Calculated properties

1. Ba2CeAg5S6 [C2/m]: DFT-HSE06 calculated E_gap 2.24 eV
2. WIrCu [P4/nmm, tetragonal]: DFT-PBEsol calculated E_gap 0.00 eV
3. ordered HfSe0.5S0.5 [P-3m1, trigonal], at the lattice parameters of Ti2SeS: DFT-HSE06 calculated E_gap 0.00 eV
4. MgZrFe4 [F-43m, cubic]: DFT-PBEsol calculated E_gap 0.00 eV